Ag2VO2(PO4) (silver vanadium phosphorus oxide) (C2/m, No. 12)
functional: r2SCAN meta-GGA
depth of the self-trapped electron's level: 1.15 eV
electron self-trapping energy: 0.51 eV